Calculated properties

At the r²SCAN level, Co3Fe2 in I4/mmm shows an unscreened plasma frequency of 6.80 eV, a square root of the mean-square Fermi velocity of 6.83 ×10⁵ m/s, a resistivity–mean free path product (ρλ) of 9.26 ×10⁻¹⁶ Ω m², a lowest free-carrier plasma energy of 6.70 eV, a maximum Drude plasma frequency of 6.85 eV and a product of bulk resistivity and mean free path (ρ0λ) along the optimal axis of 8.31 ×10⁻¹⁶ Ω m². According to r²SCAN, MgLa2Ca in Immm has an average Bader volume of Ca of 18.9 Å3, an average Bader volume of La of 41.4 Å3 and an average Bader volume of Mg of 37.7 Å3. At the r²SCAN level, Zn3Ti4Y2N3 in C2/c shows an unscreened plasma frequency of 2.40 eV, a square root of the mean-square Fermi velocity of 2.88 ×10⁵ m/s, a resistivity–mean free path product (ρλ) of 26.7 ×10⁻¹⁶ Ω m², a lowest free-carrier plasma energy of 1.47 eV, a maximum Drude plasma frequency of 2.78 eV and a product of bulk resistivity and mean free path (ρ0λ) along the optimal axis of 20.7 ×10⁻¹⁶ Ω m². At the r2SCAN+rVV10 level, Ca3YSe4 in Cmmm (remark: metallic, and in good metals electrons carry most of the heat) shows a bulk modulus divided by modulus of rigidity of 1.49, a longitudinal sound velocity vL of 5.16 km s⁻¹, a transverse elastic wave velocity vt of 3.07 km s⁻¹, a mean sound velocity vm of 3.40 km s⁻¹, a θ_Debye of 346 K and a minimum phonon thermal conductivity of 0.74 W m⁻¹ K⁻¹. According to BEEF-vdW, Sc2TeS in R3m has a lowest ω_opt(Γ) (< 0 if imaginary) of 135.7 cm⁻¹. According to r2SCAN+DMFT at 600 K, VMgN2 in R-3m (double counting: following, bands: r2scan, kelvin: 600) has a relative DMFT spectral weight of the magnetic ions at the poorer gap edge (taken as 0 for no gap or a gap set by a wide band) of 0.00 %. According to r²SCAN, CdAg2F6 in P-1 has a cohesive energy per atom of 3.01 eV atom⁻¹ and a calculated density of 6.04 g cm⁻³. At the r²SCAN level, La4CO3 in Cmmm shows a real dielectric function ε1(633 nm) of 0.06 and an imaginary part of the dielectric constant at a wavelength of 633 nm of 4.2.